orthorhombic potassium barium osmium oxide K2BaOsO5 (space group Immm, no. 71); r2SCAN; distance to the convex hull 0.0 meV per atom; atomization energy per atom 4.79 eV atom⁻¹; ρ 5.62 g/cc; ΔHf (incl. SOC) -1.897 eV atom⁻¹
monoclinic Li2NbO2N (space group C2/c, no. 15); r2SCAN; distance to the convex hull 18 meV per atom; atomization energy per atom 5.46 eV atom⁻¹; ρ 4.39 g/cc
monoclinic silver scandium fluoride Ag4ScF7 (space group C2/m, no. 12); r2SCAN; distance to the convex hull 60 meV per atom; atomization energy per atom 3.94 eV atom⁻¹; ρ 5.67 g/cc
CaMg4S5 (space group C2/m); r2SCAN; distance to the convex hull 24 meV per atom; atomization energy per atom 4.18 eV atom⁻¹; ρ 2.64 g/cc
monoclinic Na2AgSbCl8 (space group P2/m, no. 10); r2SCAN+rVV10; distance to the convex hull 81 meV per atom; atomization energy per atom 2.79 eV atom⁻¹; ρ 2.94 g/cc; ΔHf (incl. SOC) -1.226 eV atom⁻¹
triclinic C10H12O2 (space group P-1, no. 2); r2SCAN+rVV10; distance to the convex hull 311 meV per atom; atomization energy per atom 4.68 eV atom⁻¹; ρ 1.25 g/cc
monoclinic CuNi(SO4)2 (space group P2_1/c, no. 14); r2SCAN+U; distance to the convex hull 0.0 meV per atom; ρ 3.86 g/cc
Rb2PuSnSe4 (space group P2/m); r2SCAN+rVV10; distance to the convex hull 45 meV per atom; atomization energy per atom 3.78 eV atom⁻¹; ρ 5.65 g/cc; ΔHf (incl. SOC) -1.322 eV atom⁻¹
triclinic Sm2Zn(SO4)2(TeO3)2 (space group P-1, no. 2); r2SCAN (remark: 4f levels left out); distance to the convex hull 0.0 meV per atom; ρ 5.10 g/cc; ΔHf (incl. SOC) -2.064 eV atom⁻¹
monoclinic Rb6Au3ICl2 (space group C2/m, no. 12); r2SCAN+rVV10; distance to the convex hull 73 meV per atom; atomization energy per atom 2.81 eV atom⁻¹; ρ 4.51 g/cc; ΔHf (incl. SOC) -1.066 eV atom⁻¹
orthorhombic BaAg2SiTe2Se2 (space group Fmm2, no. 42); r2SCAN+rVV10; distance to the convex hull 45 meV per atom; atomization energy per atom 3.73 eV atom⁻¹; ρ 5.78 g/cc; ΔHf (incl. SOC) -0.749 eV atom⁻¹
SrCa3V4O12 (space group Pm); r2SCAN+U; distance to the convex hull 20 meV per atom; ρ 4.57 g/cc
Ba2LaTaO6 (space group Fm-3m); r2SCAN; distance to the convex hull 24 meV per atom; atomization energy per atom 6.65 eV atom⁻¹; ρ 6.97 g/cc; ΔHf (incl. SOC) -3.351 eV atom⁻¹
tetragonal cadmium iron iodide CdFeI4 (space group I-4, no. 82); r2SCAN+U+rVV10; distance to the convex hull 39 meV per atom; ρ 4.78 g/cc; ΔHf (incl. SOC) -0.516 eV atom⁻¹
trigonal sodium calcium yttrium chloride NaCaYCl6 (space group P-31c, no. 163); r2SCAN+rVV10; distance to the convex hull 7 meV per atom; atomization energy per atom 4.34 eV atom⁻¹; ρ 2.48 g/cc
cubic francium rhenium iodide Fr2ReI6 (space group Fm-3m, no. 225); r2SCAN+rVV10; distance to the convex hull 0.0 meV per atom; ρ 6.11 g/cc; ΔHf (incl. SOC) -0.857 eV atom⁻¹
trigonal sodium barium uranium chloride NaBaUCl6 (space group P-31c, no. 163); r2SCAN+U; distance to the convex hull 60 meV per atom; ρ 3.44 g/cc
monoclinic Ca6Sb2AsP (space group P2_1/c, no. 14); r2SCAN+rVV10; distance to the convex hull 13 meV per atom; atomization energy per atom 3.83 eV atom⁻¹; ρ 3.16 g/cc; ΔHf (incl. SOC) -1.282 eV atom⁻¹
rhombohedral Sb2Se3 (space group R-3c, no. 167); r2SCAN+rVV10; distance to the convex hull 115 meV per atom; atomization energy per atom 2.91 eV atom⁻¹; ρ 5.36 g/cc; ΔHf (incl. SOC) -0.164 eV atom⁻¹ [measured: Sb2Se3 (Pnma): cohesive energy = 2.82 eV per atom (heats of formation), formation enthalpy = -128.7 kJ/mol (298.15 K); Sb2Se3 (orthorhombic, Pnma): density = 5.81 g/cm³ (298 K)]
CaAg2GeBr6 (space group C2/c); r2SCAN+rVV10; distance to the convex hull 31 meV per atom; atomization energy per atom 3.15 eV atom⁻¹; ρ 4.60 g/cc
monoclinic strontium plutonium oxide SrPuO4 (space group C2/m, no. 12); r2SCAN; distance to the convex hull 68 meV per atom; atomization energy per atom 5.68 eV atom⁻¹; ρ 8.04 g/cc; ΔHf (incl. SOC) -3.021 eV atom⁻¹ [measured: SrPuO4 (rhombohedral, R-3m): density = 7.72 g/cm³]
Rb4MgU3O12 (space group Im-3m); r2SCAN; distance to the convex hull 32 meV per atom; atomization energy per atom 5.71 eV atom⁻¹; ρ 6.74 g/cc; ΔHf (incl. SOC) -2.981 eV atom⁻¹
FeHfSbO6 (space group P42nm); r2SCAN+U; distance to the convex hull 25 meV per atom; ρ 7.18 g/cc; ΔHf (incl. SOC) -2.398 eV atom⁻¹
Ba3Ga2ZrO8 (space group P-3m1); r2SCAN; distance to the convex hull 44 meV per atom; atomization energy per atom 5.76 eV atom⁻¹; ρ 5.82 g/cc